DFT results

GaInCaO4 (space group Cmcm); r²SCAN shifted to the HSE06 gap; refractive index at long wavelengths 1.86; electronic permittivity 3.45; refractive index at 589 nm 1.90; birefringence at long wavelengths 0.091; birefringence at 589 nm 0.093; Abbe number 23
DyTbK2Se4 (space group P2/m); r²SCAN+rVV10 shifted to the HSE06 gap; refractive index at long wavelengths 2.29; electronic permittivity 5.23; refractive index at 589 nm 2.43; birefringence at long wavelengths 0.127; birefringence at 589 nm 0.176; onset of direct absorption at 1 per μm 3.46 eV
Ba2CdH6P4O16 (space group P2_1/c); r²SCAN shifted to the HSE06 gap; refractive index at long wavelengths 1.63; electronic permittivity 2.64; refractive index at 589 nm 1.64; birefringence at long wavelengths 0.035; birefringence at 589 nm 0.036; Abbe number 77
PbTl3Cl5 (space group P4_1); r²SCAN shifted to the HSE06 gap with spin–orbit coupling; refractive index at long wavelengths 2.22; electronic permittivity 4.91; refractive index at 589 nm 2.33; birefringence at long wavelengths 0.014; birefringence at 589 nm 0.020; Abbe number 14